First-principles data

Stillinger-Weber (force field) predicts that CdHg2Te3 [Cmc21] has a cell volume (Z = 4) of 810.9 Å³. r2SCAN+rVV10 gives K2Nd3Te2Se2S [R3m] a unit cell volume (hexagonal axes, Z = 3) of 934.5 Å³ and a volume per atom of 31.15 Å³. PBEsol gives PbSnTi2O6 [P4/mmm] a unit-cell volume of 119.5 Å³, a number of formula units Z of 1 and a volume per atom of 11.95 Å³. PBEsol gives InAl5Sb6 [R3] a volume of the conventional unit cell (hexagonal axes, 36 atoms) of 1084 Å³.